DFT results

* AgYOTe (No. 129), mobile holes (h⁺): HSE06 + SOC Seebeck coefficient at 900 K (doping 1e+18 per cm³) 712 μV/K, Seebeck coefficient at 900 K (doping 1e+19 per cm³) 515 μV/K, Seebeck coefficient at 900 K (doping 1e+20 per cm³) 324 μV/K, Seebeck coefficient at 900 K (doping 1e+21 per cm³) 147 μV/K
* Sr2SnAs2 (Immm): DFT-r2SCAN volume 27.9 Å³/atom
* TmRbP₄O₁₂ (No. 14), Rb-site Ba (Ba_Rb), at the chemical potential limit most favorable to the defect: r2SCAN with HSE06 band edges formation energy with Fermi level at valence band top (charge +1) -3.08 eV, formation energy with Fermi level at valence band top (charge 0) 3.32 eV, formation energy with Fermi level at valence band top (charge -1) 8.29 eV
* Zr₂B (No. 160): DFT-r2SCAN resistivity times mean free path along worst axis 49.7 ×10⁻¹⁶ Ω m²
* hexagonal Laves phase Cr₂Nb: DFT-r2SCAN mean Bader basin volume (Nb) 14.9 Å³, mean Bader basin volume (Cr) 13.3 Å³
* SnZn₂CuSe₄ (No. 121): r2SCAN+rVV10 mean Bader basin volume (Cu) 15.3 Å³, mean Bader basin volume (Zn) 14.9 Å³, mean Bader basin volume (Sn) 25.5 Å³, mean Bader basin volume (Se) 30.6 Å³
* LaB2C2 (P4/mbm): DFT-r2SCAN permittivity at 633 nm (ε1) 3.5, permittivity at 633 nm (ε2) 5.9
* Y₄C₇ (No. 14): DFT-r2SCAN free path beyond which half of the heat is carried at 300 K by the Boltzmann equation in r2SCAN 41.6 nm, share of the heat-carrying phonons' scattering that is by four-phonon collisions at 300 K by the Boltzmann equation in r2SCAN 6.0 %